Task: estimate the PBEsol+DMFT result for orthorhombic TaCoSe5 (Cmcm).
Answer: electronic heat capacity coefficient γ 10.045 mJ/(mol K²)